DFT results

According to GFN1-xTB (tight binding), SnSi3Ge4 (Amm2) has a volume of the unit cell (16 atoms) of 386.1 Å³ and a volume per atom of 24.13 Å³.
At the HSE06+D3 level, Zn2H3BF4 (Pmn21) shows a cell volume (20 atoms) of 247.0 Å³.
At the r²SCAN level, Hf3Y4Ge3O18 (Cm) shows a unit cell volume of 697.3 Å³ and a number of atoms in the cell of 56.
At the LDA level, HgZnSeTe (Pmm2) shows a unit cell volume of 110.3 Å³ and a number of formula units Z of 1.
According to HSE, Ag2CdPbS2Se2 (Fmm2) has a cell volume V (32 atoms) of 869.6 Å³ and a volume per atom of 27.18 Å³.
According to LDA, B2AsN (P-4m2) has a volume of the conventional unit cell (4 atoms) of 37.07 Å³.
At the r²SCAN level, Rh2As2TeSe (P21) shows a conventional cell volume (12 atoms) of 226.3 Å³ and a volume per atom of 18.86 Å³.
According to r²SCAN+SOC, In5GaAs2Bi4 (C2) has a conventional cell volume of 814.5 Å³, a number of formula units Z of 2 and a volume per atom of 33.94 Å³.